## Sr3PdSn3 (space group C2/m)
r²SCAN results
N(EF) including spin-orbit coupling: 0.35 per eV per atom

## Na3Y2PaSe6 (space group C2/m)
r2SCAN+rVV10 results
N(EF) including spin-orbit coupling: 0.48 per eV per atom